DFT results

tetragonal VFe₂NiPt₂ (I4mm) / DFT (r2SCAN) (remark: another spin order may be lower) / magnetic moment 6.73 μB per formula unit
tetragonal VNiSb (I4/mmm) / DFT (r2SCAN) / magnetic moment 0.00 μB per formula unit
orthorhombic ZrTiO₃ (Ibca) / r²SCAN+U / magnetic moment 0.00 μB per formula unit
hexagonal GdMg₂ (P6/mmm) / DFT-PBE / magnetic moment 0.00 μB per formula unit